DFT results

YBO3 [Cmcm] (at 600 K) was studied in DFT (r2SCAN), where its intragranular κ_lat along the a axis (grain size 100 nm) equals 2.6 W/(m K), its intragrain lattice thermal conductivity along b for a grain size of 100 nm equals 2.8 W/(m K) and its c-axis κ_ph within one 100 nm crystallite equals 4.0 W/(m K).
Fe2SiSe [Cmcm] was studied in DFT (r2SCAN), where its heat of formation equals 0.00 eV atom⁻¹.
Within r2SCAN+rVV10, Sr₃TeSe₂ [Immm, No. 71] is found to have a C44 of 19.7 GPa, a C55 of 43.9 GPa and a C66 of 20.2 GPa.
Within r2SCAN+SOC, p-type carriers in LuGaO₃ [P6₃/mmc, No. 194] is found to have a S at carrier concentration 1e+18 cm⁻³ and T = 900 K of 790 uV/K, a S at carrier concentration 1e+19 cm⁻³ and T = 900 K of 591 uV/K, a S at carrier concentration 1e+20 cm⁻³ and T = 900 K of 395 uV/K and a S at carrier concentration 1e+21 cm⁻³ and T = 900 K of 212 uV/K.
C₃₆H₃₄O₂ [P-1, No. 2] was studied in r2SCAN+rVV10, where its ρ equals 1.32 g/cc.
Within hybrid DFT (HSE06), Ru substituting for Nb in a-Nb–O (28.6 at.% Nb and 71.4 at.% O) (average over sites) (remark: this method missed its lab check; a learned potential made the glass) is found to have a vertical defect level above E_v, charge state +1 to 0 of 3.17 eV, a vertical transition level (+1 → 0), depth below the conduction band minimum of 1.14 eV, a vertical defect level above E_v, charge state 0 to +1 of 0.69 eV, a vertical transition level (0 → +1), depth below the conduction band minimum of 3.62 eV, a vertical defect level above E_v, charge state 0 to -1 of 3.63 eV and a vertical transition level (0 → -1), depth below the conduction band minimum of 0.69 eV.
Li₅MgNbP₄ [P-42m, No. 111] was studied in hybrid DFT (HSE06), where its heat of formation equals -0.65 eV atom⁻¹.
NbP₂Se₇ [Pmc2₁, No. 26] was studied in r2SCAN+rVV10, where its calculated E_g^dir equals 1.24 eV.